First-principles data

With PET-OMat-S (machine-learned potential), we obtain for SnSe3 (P4/nmm) a volume of the unit cell of 208.6 Å³ and a number of atoms in the cell of 8.

With SCAN+rVV10, we obtain for MoTeSe (Pmn21) a volume of the unit cell (Z = 2) of 125.9 Å³ and a volume per atom of 20.99 Å³.

With r2SCAN+rVV10, we obtain for TlSn2Te3 (P-3m1) a volume of the unit cell of 192.8 Å³, a number of atoms in the cell of 6 and a volume per atom of 32.13 Å³.

Calculations on Ni3Co6S8 (R3m) with r2SCAN+rVV10 yield a volume of the unit cell (hexagonal axes) of 704.8 Å³ and a number of formula units Z of 3.